formula & symmetry & system & functional & result \\
\hline
beta-MnNi & - & under uniaxial strain of -0.8% in the [110] direction & HSE & lowest zone-center optical phonon frequency (negative if imaginary) 253.0 cm^-1 \\
LiSnZn & #216 & - & GGA-PBEsol & formation energy from the elements 0.0 eV per atom \\
CoCu2Al3 & P4/mmm & - & GGA-PBEsol & V/N 12 Å^3/atom \\
Ge$_{2}$IrLaPd & #129 & - & r²SCAN & Im ε$_{inter}$ at ħω = 3 eV 11; Im ε$_{inter}$ at ħω = 5 eV 9.1 \\